Calculated properties

TaNiPtCu [I-4m2]
functional: DFT (r2SCAN)
worst-axis resistivity scaling figure of merit ρ0 × λ: 46.4 ×10⁻¹⁶ Ω m²

BaNpO4(OH)·H2O [P-1, No. 2], conduction electrons
functional: r2SCAN with spin–orbit coupling
remark: The undoped crystal's own electrons and holes change the coefficient by 10 μV/K or more up to 10¹⁹ per cm³ at 900 K, and the second set's often at heavier doping and lower temperature too. Those values, of which some even have their sign reversed, hang on the gap, and on giving electrons and holes the same relaxation time. r2SCAN usually makes a gap too narrow. HSE06 gives these bands a gap of 3.18 eV; The electrons are so heavy that they may hop rather than move in bands, which the calculation assumes
Seebeck coefficient α for a doping density of 1e+18/cm³ at 600 K: -803 μV K⁻¹
Seebeck coefficient α for a doping density of 1e+19/cm³ at 600 K: -606 μV K⁻¹
Seebeck coefficient α for a doping density of 1e+20/cm³ at 600 K: -408 μV K⁻¹
Seebeck coefficient α for a doping density of 1e+21/cm³ at 600 K: -206 μV K⁻¹

GdH3 (gadolinium(III) hydride) [P-3c1, No. 165], point defect Li_i (q = 0), 24 atoms per supercell
functional: PBEsol+U
remark: doubtful
spin polarisation near the Fermi level: 19.47 %

Rh-Pd-Al compound RhPd2Al4 [Cmmm, No. 65]
functional: DFT (r2SCAN)
wavelength of the dip in reflectivity: 390 nm
dip reflectance: 28 %

Ca-Rh-Ga compound Ca4RhGa [C2/c, No. 15]
functional: DFT (r2SCAN)
volume-normalised absorption cross-section of a small spherical particle in water over 400–700 nm: 32 μm²/μm³
volume-normalised absorption cross-section of a small spherical particle in water over 700–1350 nm: 6.1 μm²/μm³

Y2TeO6 [P212121, No. 19], at T = 600 K
functional: DFT (r2SCAN)
50% thermal conductivity accumulation frequency at 100 nm grain size: 63 cm⁻¹
90% thermal conductivity accumulation frequency at 100 nm grain size: 160 cm⁻¹

Ta12OsRu3 [I4/mmm]
functional: PET-OMat-S (machine-learned potential)
transverse elastic wave velocity in the polycrystal: 2.329 km s⁻¹
Debye characteristic temperature from elastic data: 301.6 K

Ta-Nb-Ru compound Ta3NbRu2 [Cmmm, No. 65]
functional: DFT (r2SCAN)
real part ε1 of the complex permittivity for 633 nm light: 9.9
ε2 at 633 nm: 38

ternary skutterudite Rh2Ge3S3 [R-3, No. 148]
functional: DFT (r2SCAN)
average Bader volume per Rh atom: 17.1 Å^3
average Bader volume per Ge atom: 15.8 Å^3
average Bader volume per S atom: 20.3 Å^3

KTbS2 (potassium terbium sulfide) [R-3m, No. 166], hole-type charge carriers
functional: r2SCAN with spin–orbit coupling
Seebeck coefficient α for a doping density of 1e+18/cm³ at 900 K: 714 μV K⁻¹
Seebeck coefficient α for a doping density of 1e+19/cm³ at 900 K: 516 μV K⁻¹
Seebeck coefficient α for a doping density of 1e+20/cm³ at 900 K: 323 μV K⁻¹
Seebeck coefficient α for a doping density of 1e+21/cm³ at 900 K: 160 μV K⁻¹

MgAlSi (magnesium aluminum silicide) [Pnma, No. 62]
functional: DFT (r2SCAN)
volume-normalised absorption cross-section of a small spherical particle in water over 400–700 nm: 8.2 μm²/μm³
volume-normalised absorption cross-section of a small spherical particle in water over 700–1350 nm: 4.1 μm²/μm³

Sr8P2N3 [C2/m, No. 12]
functional: r2SCAN+rVV10
worst-axis resistivity scaling figure of merit ρ0 × λ: 421 ×10⁻¹⁶ Ω m²
current spin polarisation P: -42 %

α-calcium pentafluoroaluminate, point defect F_i
functional: r2SCAN with HSE06 band edges
ZPL position for electron capture by a center of charge 0: 6.58 eV
E_rel (e⁻ capture at q = 0): 2.60 eV
mean phonon energy ħω for electron capture at q = 0: 49 meV
lower bound on the HR factor for electron capture at charge 0: 53.4
classical barrier for nonradiative electron capture in the 0 charge state: 1.52 eV
vertical emission energy for radiative electron capture by the 0 state: 3.98 eV

Sm-Co-In compound SmCo2In [Pmma, No. 51]
functional: DFT (r2SCAN)
remark: 4f moments left out
logarithmic derivative of the magnetic moment with respect to volume: 0.63
incompressibility K: 88.7 GPa

LaS2 [Pnma], (201) surface
functional: DFT (r2SCAN)
surface formation energy: 0.6 J/m2

Ba4GaON3 [Pbca, No. 61]
functional: hybrid DFT (HSE06)
calculated smallest direct band-gap energy Eg,dir: 2.20 eV
calculated band-gap energy (incl. SOC): 2.16 eV